Computed values

1. InF3 (space group Pm-3m), holes: HSE06 with spin–orbit coupling absolute Seebeck coefficient S(T = 600 K) at doping level N = 1e+18 cm⁻³ 761 uV/K, absolute Seebeck coefficient S(T = 600 K) at doping level N = 1e+19 cm⁻³ 563 uV/K, absolute Seebeck coefficient S(T = 600 K) at doping level N = 1e+20 cm⁻³ 365 uV/K